DFT results

r²SCAN predicts that Sr2LaSi (#129) has an atomic volume of 44.9 A^3/atom.